hybrid DFT (HSE06) run on Hf5TiS6 (No. 189), -1% biaxial strain in the (0001) plane finished: lowest optical phonon at the zone centre (negative if imaginary) = 136.3 cm⁻¹
SevenNet-l3i5 (machine-learned potential) run on Hf3Nb5Ru4 (No. 139) finished: lowest optical phonon at the zone centre (negative if imaginary) = -34.86 cm⁻¹
DFT (PBEsol) run on Cu2GeS2Te (No. 44), +2% uniaxial strain along [010], other dimensions held finished: lowest optical phonon at the zone centre (negative if imaginary) = 67.61 cm⁻¹
PET-OMat-S (machine-learned potential) run on WPd2NiGe2 (No. 115) finished: lowest optical phonon at the zone centre (negative if imaginary) = 29.93 cm⁻¹
r2SCAN+D3(BJ)-ATM run on Ba4SeS2Te (No. 47) finished: lowest optical phonon at the zone centre (negative if imaginary) = 42.99 cm⁻¹, mean electronic relative permittivity = 4.772, long-wavelength refractive index (mean over directions) = 2.184
DFT (PBEsol) run on Ta2ZrTiN4 (No. 65) finished: lowest optical phonon at the zone centre (negative if imaginary) = 97.47 cm⁻¹
DFT (r2SCAN) run on Cd3HgS2Se2 (R3m), +3% biaxial strain in the (10-10) plane, other dimensions held finished: lowest optical phonon at the zone centre (negative if imaginary) = 24.08 cm⁻¹
hybrid DFT (HSE06) run on TaCoGe (P4/nmm) finished: lowest optical phonon at the zone centre (negative if imaginary) = 91.85 cm⁻¹
DFT (PBEsol) run on C15 NbCr2, +1.5% biaxial strain in the (001) plane finished: lowest optical phonon at the zone centre (negative if imaginary) = 187.8 cm⁻¹
DFT (r2SCAN) run on Cs2CuPbF6 (No. 225) (remark: doubtful: the result may have an error that comes from the set-up or the analysis) finished: lowest optical phonon at the zone centre (negative if imaginary) = -1029 cm⁻¹
PET-OMat-S (machine-learned potential) run on Sc2RuGa (No. 123), at 1.5 GPa finished: lowest optical phonon at the zone centre (negative if imaginary) = 132.3 cm⁻¹
PET-OMAD-S (machine-learned potential) run on BaPtWO6 (No. 149) finished: lowest optical phonon at the zone centre (negative if imaginary) = 84.20 cm⁻¹
hybrid DFT (HSE06) run on Sc2ZnTiO6 (No. 148) finished: lowest optical phonon at the zone centre (negative if imaginary) = 115.1 cm⁻¹
PET-MAD-S 1.6 (machine-learned potential) run on Mg2ZnSSe2 (No. 156) finished: lowest optical phonon at the zone centre (negative if imaginary) = 31.82 cm⁻¹
DFT (r2SCAN) run on VRuPt2 (P4/mmm) (remark: doubtful) finished: lowest optical phonon at the zone centre (negative if imaginary) = 103.1 cm⁻¹
DFT (PBEsol) run on Pb5S4Te (No. 119) finished: lowest optical phonon at the zone centre (negative if imaginary) = -28.72 cm⁻¹
DFT (PBEsol) run on RbIn4I5 (No. 87) finished: lowest optical phonon at the zone centre (negative if imaginary) = 18.67 cm⁻¹, mean electronic relative permittivity = 6.822, long-wavelength refractive index (mean over directions) = 2.612
DFT (PBEsol) run on Fr2K3Cl5 (C2/m) finished: lowest optical phonon at the zone centre (negative if imaginary) = 31.02 cm⁻¹, mean electronic relative permittivity = 2.490, long-wavelength refractive index (mean over directions) = 1.578
hybrid DFT (HSE06) run on NiRu3Cu8 (P-3m1), on the lattice of Co3NiCu8 finished: lowest optical phonon at the zone centre (negative if imaginary) = 95.02 cm⁻¹
hybrid DFT (HSE06) run on LiCu2BiS4 (No. 121), +0.75% biaxial strain in the (001) plane finished: lowest optical phonon at the zone centre (negative if imaginary) = 69.20 cm⁻¹
MACE-MPA-0 (machine-learned potential) run on SrCa4O5 (No. 12) finished: lowest optical phonon at the zone centre (negative if imaginary) = 127.8 cm⁻¹
DFT (PBEsol) run on Ga5Sb3Te3 (No. 25) finished: lowest optical phonon at the zone centre (negative if imaginary) = 27.79 cm⁻¹
DFT (PBEsol) run on Mg2Cd3Se2Te3 (No. 44), at 4 GPa finished: lowest optical phonon at the zone centre (negative if imaginary) = 21.45 cm⁻¹
PET-OMAD-S (machine-learned potential) run on Zn2STe (No. 160) finished: lowest optical phonon at the zone centre (negative if imaginary) = 37.40 cm⁻¹